Simulation summary

Crystal  Symmetry  Theory  Volume [Å³ per atom]
Al3O4F  Cc  r2SCAN  9
Ta3C2P  P63/mmc  r2SCAN  13